| formula | symmetry | functional | result |
|---|---|---|---|
| PuCuTlBr5 | C2/c, monoclinic | r2SCAN+U | average atomic basin volume of thallium from Bader analysis 35.4 Å^3; average atomic basin volume of copper from Bader analysis 16.0 Å^3; average atomic basin volume of plutonium from Bader analysis 21.8 Å^3; average atomic basin volume of bromine from Bader analysis 39.7 Å^3 |
| Ti2Ni2Ir2GaAl | P-4m2 | r2SCAN meta-GGA | average atomic basin volume of titanium from Bader analysis 9.0 Å^3; average atomic basin volume of nickel from Bader analysis 13.1 Å^3; average atomic basin volume of iridium from Bader analysis 22.7 Å^3; average atomic basin volume of gallium from Bader analysis 12.2 Å^3; average atomic basin volume of aluminum from Bader analysis 5.9 Å^3 |
| PdFeLa2O6 | C2/m, monoclinic | r2SCAN+U | average atomic basin volume of lanthanum from Bader analysis 17.9 Å^3; average atomic basin volume of iron from Bader analysis 7.2 Å^3; average atomic basin volume of palladium from Bader analysis 12.0 Å^3; average atomic basin volume of oxygen from Bader analysis 11.9 Å^3 |
| NiAgNa2Br6 | P1, triclinic | r2SCAN+U+rVV10 | average atomic basin volume of sodium from Bader analysis 9.7 Å^3; average atomic basin volume of silver from Bader analysis 18.2 Å^3; average atomic basin volume of nickel from Bader analysis 11.3 Å^3; average atomic basin volume of bromine from Bader analysis 35.0 Å^3 |
| Hg2CsS2Br | Pmmn, orthorhombic | r2SCAN+rVV10 | average atomic basin volume of cesium from Bader analysis 37.3 Å^3; average atomic basin volume of mercury from Bader analysis 25.5 Å^3; average atomic basin volume of sulfur from Bader analysis 27.4 Å^3; average atomic basin volume of bromine from Bader analysis 41.2 Å^3 |
| AuSmAs2 | Cmce, orthorhombic | r2SCAN meta-GGA | average atomic basin volume of samarium from Bader analysis 18.0 Å^3; average atomic basin volume of gold from Bader analysis 19.7 Å^3; average atomic basin volume of arsenic from Bader analysis 23.5 Å^3 |
| C12H34Cl6O14Tb2 | P-1, triclinic | r2SCAN+rVV10 | average atomic basin volume of terbium from Bader analysis 13.9 Å^3; average atomic basin volume of hydrogen from Bader analysis 4.2 Å^3; average atomic basin volume of carbon from Bader analysis 6.8 Å^3; average atomic basin volume of oxygen from Bader analysis 14.2 Å^3; average atomic basin volume of chlorine from Bader analysis 31.4 Å^3 |
| Y8P3S4 | C2/m, monoclinic | r2SCAN meta-GGA | average atomic basin volume of yttrium from Bader analysis 17.8 Å^3; average atomic basin volume of phosphorus from Bader analysis 30.8 Å^3; average atomic basin volume of sulfur from Bader analysis 27.5 Å^3 |
| PtNi3Cr | C2/m, monoclinic | r2SCAN meta-GGA | average atomic basin volume of chromium from Bader analysis 9.9 Å^3; average atomic basin volume of nickel from Bader analysis 11.0 Å^3; average atomic basin volume of platinum from Bader analysis 17.6 Å^3 |
| C10H3Br2Cl2IN2 | P1, triclinic | r2SCAN+rVV10 | average atomic basin volume of carbon from Bader analysis 9.2 Å^3; average atomic basin volume of hydrogen from Bader analysis 7.0 Å^3; average atomic basin volume of nitrogen from Bader analysis 15.9 Å^3; average atomic basin volume of iodine from Bader analysis 44.4 Å^3; average atomic basin volume of bromine from Bader analysis 36.1 Å^3; average atomic basin volume of chlorine from Bader analysis 29.3 Å^3 |
| C3H3F3N4 | P21/c, monoclinic | r2SCAN+rVV10 | average atomic basin volume of carbon from Bader analysis 4.7 Å^3; average atomic basin volume of hydrogen from Bader analysis 3.3 Å^3; average atomic basin volume of nitrogen from Bader analysis 14.6 Å^3; average atomic basin volume of fluorine from Bader analysis 15.1 Å^3 |
| BiAc2Na3S6 | C2/m, monoclinic | r2SCAN+rVV10 | average atomic basin volume of sodium from Bader analysis 9.7 Å^3; average atomic basin volume of bismuth from Bader analysis 22.2 Å^3; average atomic basin volume of actinium from Bader analysis 24.5 Å^3; average atomic basin volume of sulfur from Bader analysis 34.8 Å^3 |
| NbRb2Cl6 | Fm-3m, cubic | r2SCAN+rVV10 | average atomic basin volume of rubidium from Bader analysis 27.0 Å^3; average atomic basin volume of niobium from Bader analysis 11.9 Å^3; average atomic basin volume of chlorine from Bader analysis 30.0 Å^3 |
| AgLa2Si | P21/m, monoclinic | r2SCAN meta-GGA | average atomic basin volume of lanthanum from Bader analysis 26.1 Å^3; average atomic basin volume of silver from Bader analysis 28.2 Å^3; average atomic basin volume of silicon from Bader analysis 30.9 Å^3 |
| La6AsP2Se3 | C2/m | r2SCAN+rVV10 | average atomic basin volume of lanthanum from Bader analysis 23.0 Å^3; average atomic basin volume of arsenic from Bader analysis 34.2 Å^3; average atomic basin volume of phosphorus from Bader analysis 32.4 Å^3; average atomic basin volume of selenium from Bader analysis 33.8 Å^3 |
| Fe9Nb2Sc | R-3m, rhombohedral | r2SCAN meta-GGA | average atomic basin volume of scandium from Bader analysis 10.9 Å^3; average atomic basin volume of niobium from Bader analysis 15.3 Å^3; average atomic basin volume of iron from Bader analysis 13.5 Å^3 |
| AuPdNi4 | F-43m, cubic | r2SCAN meta-GGA | average atomic basin volume of nickel from Bader analysis 10.4 Å^3; average atomic basin volume of palladium from Bader analysis 15.2 Å^3; average atomic basin volume of gold from Bader analysis 17.3 Å^3 |
| TaNpNaO6 | P-31c, trigonal | r2SCAN+U | average atomic basin volume of sodium from Bader analysis 9.1 Å^3; average atomic basin volume of neptunium from Bader analysis 14.4 Å^3; average atomic basin volume of tantalum from Bader analysis 9.3 Å^3; average atomic basin volume of oxygen from Bader analysis 16.0 Å^3 |
| Bi4Ga2Ba3 | C2/c, monoclinic | r2SCAN+rVV10 | average atomic basin volume of barium from Bader analysis 31.5 Å^3; average atomic basin volume of gallium from Bader analysis 22.9 Å^3; average atomic basin volume of bismuth from Bader analysis 49.8 Å^3 |
| vanadium fluorophosphate (V(PO4)F) | P-1, triclinic | r2SCAN+U | average atomic basin volume of vanadium from Bader analysis 6.7 Å^3; average atomic basin volume of phosphorus from Bader analysis 2.7 Å^3; average atomic basin volume of oxygen from Bader analysis 15.1 Å^3; average atomic basin volume of fluorine from Bader analysis 13.3 Å^3 |
| Y4GeSe3 | Cmmm, orthorhombic | r2SCAN meta-GGA | average atomic basin volume of yttrium from Bader analysis 16.1 Å^3; average atomic basin volume of germanium from Bader analysis 34.0 Å^3; average atomic basin volume of selenium from Bader analysis 32.4 Å^3 |
| La3Te4Br | Pnma, orthorhombic | r2SCAN+rVV10 | average atomic basin volume of lanthanum from Bader analysis 22.9 Å^3; average atomic basin volume of tellurium from Bader analysis 40.4 Å^3; average atomic basin volume of bromine from Bader analysis 28.5 Å^3 |
| Zr4AsTe5 | C2/m | r2SCAN+rVV10 | average atomic basin volume of zirconium from Bader analysis 15.2 Å^3; average atomic basin volume of arsenic from Bader analysis 26.7 Å^3; average atomic basin volume of tellurium from Bader analysis 37.0 Å^3 |
| BeGeN2 | I-42d, tetragonal | r2SCAN meta-GGA | average atomic basin volume of beryllium from Bader analysis 1.6 Å^3; average atomic basin volume of germanium from Bader analysis 8.3 Å^3; average atomic basin volume of nitrogen from Bader analysis 13.5 Å^3 |
| Ti2VGaC | P4/mmm | r2SCAN meta-GGA | average atomic basin volume of titanium from Bader analysis 10.5 Å^3; average atomic basin volume of vanadium from Bader analysis 11.9 Å^3; average atomic basin volume of gallium from Bader analysis 23.1 Å^3; average atomic basin volume of carbon from Bader analysis 12.8 Å^3 |
| Co6W7 | R-3m, rhombohedral | r2SCAN meta-GGA | average atomic basin volume of tungsten from Bader analysis 14.8 Å^3; average atomic basin volume of cobalt from Bader analysis 10.9 Å^3 |
| RhMoZr6 | I4/mmm, tetragonal | r2SCAN meta-GGA | average atomic basin volume of zirconium from Bader analysis 19.6 Å^3; average atomic basin volume of molybdenum from Bader analysis 22.6 Å^3; average atomic basin volume of rhodium from Bader analysis 24.1 Å^3 |
| GaZn2Rh4Ge | P4/mmm, tetragonal | r2SCAN meta-GGA | average atomic basin volume of rhodium from Bader analysis 15.9 Å^3; average atomic basin volume of zinc from Bader analysis 10.1 Å^3; average atomic basin volume of gallium from Bader analysis 11.0 Å^3; average atomic basin volume of germanium from Bader analysis 12.2 Å^3 |
| C5H10ClNO | P212121, orthorhombic | r2SCAN+rVV10 | average atomic basin volume of carbon from Bader analysis 8.2 Å^3; average atomic basin volume of hydrogen from Bader analysis 6.0 Å^3; average atomic basin volume of oxygen from Bader analysis 16.4 Å^3; average atomic basin volume of nitrogen from Bader analysis 10.9 Å^3; average atomic basin volume of chlorine from Bader analysis 34.5 Å^3 |
| Cu3PtZr4 | Pmm2, orthorhombic | r2SCAN meta-GGA | average atomic basin volume of zirconium from Bader analysis 15.5 Å^3; average atomic basin volume of platinum from Bader analysis 24.9 Å^3; average atomic basin volume of copper from Bader analysis 19.0 Å^3 |
| LiCl3 | P21/m, monoclinic | r2SCAN+rVV10 | average atomic basin volume of lithium from Bader analysis 3.6 Å^3; average atomic basin volume of chlorine from Bader analysis 28.3 Å^3 |
| ScZrCuGa | F-43m | r2SCAN meta-GGA | average atomic basin volume of scandium from Bader analysis 11.6 Å^3; average atomic basin volume of zirconium from Bader analysis 16.8 Å^3; average atomic basin volume of copper from Bader analysis 19.8 Å^3; average atomic basin volume of gallium from Bader analysis 23.7 Å^3 |